Simulation summary

gamma-CuMoO4 (P-1) | DFT (r2SCAN) | calculated least direct gap 1.17 eV
glassy 52La<sub>2</sub>O<sub>3</sub>-48Nb<sub>2</sub>O<sub>5</sub> (mol%) | r2SCAN+rVV10 (remark: a learned potential made the glass; this method failed its lab check; its conductivities tend to be low) | Allen-Feldman thermal conductivity (600 K) 0.802 W/(m K)